Computed values

Formula, Space group, Theory, Result
Li3O, "Fd-3m, No. 227", r²SCAN, unit cell volume (Z = 16) 942.7 Å³
LiTlBr2Cl2, "Cm, No. 8", r2SCAN+D3(BJ), conventional cell volume 311.5 Å³; number of atoms in the cell 12
Zr4ZnGa, "P4/mcc, No. 124", r²SCAN, unit cell volume 242.8 Å³; number of formula units Z 2
In2AlAs3, Cmc21, r²SCAN, unit cell volume 634.4 Å³; number of formula units Z 4
InZrTe, "P4/nmm, No. 129", mBEEF, cell volume V (Z = 2) 180.1 Å³; volume per atom 30.02 Å³
WVN2, "P4/mmm, No. 123", SevenNet-l3i5 (machine-learned potential), volume of the unit cell (4 atoms) 38.59 Å³
RuTcO4, "P21, No. 4", r²SCAN, cell volume V (Z = 2) 126.1 Å³; volume per atom 10.51 Å³
BaPdGe3, I4mm, MACE-MPA-0 (machine-learned potential), volume of the conventional unit cell (Z = 2) 225.0 Å³
Y2SbTe, "R-3m, No. 166", r2SCAN-L, "cell volume (hexagonal axes, 12 atoms) 353.8 Å³"
Pt2MnGa, "Fm-3m, No. 225", WC, cell volume (16 atoms) 233.2 Å³
YGaN2, P-4m2, GGA-PBE, conventional cell volume (Z = 1) 59.81 Å³
Cd3HgTe4, P-43m, LDA, cell volume V (8 atoms) 265.9 Å³; volume per atom 33.23 Å³
MgTi3C2, P63/mmc, r²SCAN, unit-cell volume (12 atoms) 164.8 Å³; volume per atom 13.73 Å³
InAlSnO4, "P21/m, No. 11", r2SCAN+rVV10, cell volume V 363.2 Å³; number of formula units Z 4
Y2Ir3ZnSi4, "P-4m2, No. 115", r²SCAN, volume of the conventional unit cell (10 atoms) 167.5 Å³
MnFe2Ni9, P4/mmm, GGA-PBEsol, volume of the conventional unit cell (12 atoms) 128.1 Å³